Within DFT-r2SCAN, MgN₃SrV in P2₁ is found to have a magnetic moment of 0.00 μB per atom.

Lu₂O₃ in Fddd was studied in DFT-PBE, where its magnetic moment equals 0.00 μB per atom.

BaPt2 in Fd-3m was studied in DFT-r2SCAN, where its magnetic moment equals 0.00 μB per atom.

CaN₃Zr₂ in P-3m1 was studied in DFT-r2SCAN, where its magnetic moment equals 0.00 μB per atom.

Within r2SCAN+rVV10, K₃Li₂P₄Th₃ in R-3m is found to have a magnetic moment of 0.00 μB per atom.

Within DFT-r2SCAN, CPbTi₂ MAX phase is found to have a magnetic moment of 0.00 μB per atom.

Within DFT-r2SCAN, KLi2FeO3 in Cmcm is found to have a magnetic moment of 0.00 μB per atom.

Within DFT-r2SCAN, AcBeSi in P6₃/mmc is found to have a magnetic moment of 0.20 μB per atom.

Within DFT-r2SCAN, LaRuSi₃ in I4mm is found to have a magnetic moment of 0.00 μB per atom.

Within DFT-r2SCAN, AuBeHf in P6₃/mmc is found to have a magnetic moment of 0.00 μB per atom.

Co₂Li₂Ni₃O₈ in P-1 was studied in DFT-r2SCAN, where its magnetic moment equals 0.00 μB per atom.

Within DFT-r2SCAN, MgHf in P4/nmm is found to have a magnetic moment of 0.00 μB per atom.

GdInPd₆ in Fm-3m was studied in DFT-r2SCAN, where its magnetic moment equals 0.89 μB per atom.

monoclinic Li₂O₃Ti was studied in r2SCANh, where its magnetic moment equals 0.00 μB per atom.

rock-salt AgF in Fm-3m was studied in DFT-r2SCAN, where its magnetic moment equals 0.00 μB per atom.

Within DFT-PBE, BRhW in Pnma is found to have a magnetic moment of 0.00 μB per atom.

CoO₆SnSr₂ in R-3 was studied in r2SCAN+rVV10, where its magnetic moment equals 0.00 μB per atom.

Ra2ZnBi2 in Ibam was studied in r2SCAN+rVV10, where its magnetic moment equals 0.00 μB per atom.

As₃K₂Re₃ in P-6m2 was studied in DFT-PBE, where its magnetic moment equals 0.00 μB per atom.

F₆K₂LiRh in Fm-3m was studied in DFT-r2SCAN, where its magnetic moment equals 0.00 μB per atom.

Ag₂Cl₆Pt in P-31m was studied in r2SCAN+rVV10, where its magnetic moment equals 0.00 μB per atom.

TaRu2Zn in Fm-3m was studied in DFT-r2SCAN, where its magnetic moment equals 0.00 μB per atom.

Cu₄Na₃S₄ in C2/m was studied in r2SCAN+rVV10, where its magnetic moment equals 0.00 μB per atom.

LaNb₂O₈Y in C2 was studied in DFT-r2SCAN, where its magnetic moment equals 0.00 μB per atom.